DFT results

1. Cs2AgIrF6 in Fm-3m: r2SCAN shifted to the HSE06 gap threshold energy for direct absorption of 10 per micrometer 5.48 eV, optical absorption coefficient for vertical transitions at a wavelength of 589 nm 0.00 per μm, ideal solar conversion efficiency of a 0.5 micron thick PV cell without phonon-assisted absorption 0.0 %
2. BaSi2S5 in Fd-3m: r2SCAN+rVV10 shifted to the HSE06 gap threshold energy for direct absorption of 10 per micrometer 4.83 eV, optical absorption coefficient for vertical transitions at a wavelength of 589 nm 0.00 per μm, ideal solar conversion efficiency of a 0.5 micron thick PV cell without phonon-assisted absorption 0.0 %